First-principles data

| Formula | Space group | Case | Method | Result |
|---|---|---|---|---|
| In(TeO<sub>3</sub>)Cl | P2<sub>1</sub>/c | holes | HSE06 + SOC | thermopower S with 1e+18 carriers/cm³ at 600 K 764 uV/K; thermopower S with 1e+19 carriers/cm³ at 600 K 565 uV/K; thermopower S with 1e+20 carriers/cm³ at 600 K 368 uV/K; thermopower S with 1e+21 carriers/cm³ at 600 K 177 uV/K |
| HfW<sub>2</sub>TiSi<sub>4</sub> | Pm | Ga on the Si site (GaSi) (site 1 of 4), substitution level 1/16 | r²SCAN | mean density of states in a window of roughly ±0.4 eV centred on E<sub>F</sub> 0.461 states/eV per atom |
| CoFeGe2La | I-4m2 | - | r²SCAN | EFG V<sub>zz</sub> (La) -4.84 ×10²¹ V/m²; asymmetry parameter of the electric field gradient at La 0.07; magnitude of e²qQ/h at the La site 24.1 MHz; highest NQR transition frequency for La 5.17 MHz; EFG V<sub>zz</sub> (Fe) 2.37 ×10²¹ V/m²; asymmetry parameter of the electric field gradient at Fe 0.01 |
| Zr<sub>4</sub>MoAl<sub>3</sub> | P4/mmm | - | r²SCAN | ε<sub>1</sub> at 633 nm 5.5; imaginary part of the dielectric constant at a wavelength of 633 nm 26 |
| Ca2Zr3O8 | C2/m | self-trapped electron | r²SCAN | polaron binding energy 0.31 eV; level depth from the CBM (E<sub>CBM</sub> − E) 1.05 eV; lattice distortion energy 0.74 eV |
| HgPdCl6 | P-31c | - | r2SCAN+rVV10 | ΔE(VB1–VB2) 0.00 eV |
| HfW<sub>2</sub>Fe<sub>9</sub> | R-3m | neutral missing Fe atom (VFe) (6-fold site), supercell of 36 atoms | GGA-PBEsol | mean density of states in a window of roughly ±0.4 eV centred on E<sub>F</sub> 1.248 states/eV per atom; spin polarization near E<sub>F</sub> -3.53 %; total spin magnetic moment of the cell 26.82 Bohr magnetons; maximum local spin moment 1.824 Bohr magnetons |
| KSmSe<sub>2</sub> | R-3m | - | GGA-PBEsol | average volume per atom 29.6 Å3/atom |
| Zn<sub>2</sub>SeS | P-4m2 | - | AMSET without the carriers' screening of phonons (r2SCAN's bands fitted to HSE06's, with spin-orbit coupling) | AMSET-calculated hole mobility μ<sub>h</sub> at 600 K 12 cm²/(V s); peak thermoelectric power factor (PF) for holes calculated with AMSET at 600 K 12.0 μW/(cm K²); Seebeck coefficient calculated with AMSET at 600 K and a hole concentration of 10¹⁹ cm⁻³ 416 uV/K; maximum p-type thermoelectric figure of merit at 600 K (assumed κ<sub>L</sub>) 0.44; second-best-axis μ<sub>p</sub> at 600 K computed with AMSET 13 cm²/(V s); Fröhlich scattering rate for holes in the pristine material at 600 K 169.3 per ps |
| La<sub>2</sub>Fe<sub>5</sub>C<sub>4</sub> | Fmmm | - | HSE | theoretical electronic band gap 0.00 eV |
| In<sub>0.9375</sub>Ga<sub>0.0625</sub>As/AlAs<sub>0.75</sub>Sb<sub>0.25</sub> heterojunction on a (001) In<sub>0.75</sub>Al<sub>0.25</sub>As substrate | - | - | HSE06 + SOC | barrier height for electrons going from the first layer to the second layer 0.889 eV; barrier height for holes going from the first layer to the second layer 0.144 eV; theoretical energy gap of the first layer 0.333 eV; theoretical energy gap of the second layer 1.37 eV |
| HgGa2Se2 | - | (010) film, about 9 Å thick ({11-20} on the underlying hexagonal axes), with S for the outermost Se | r²SCAN | electron affinity χ 4.01 eV |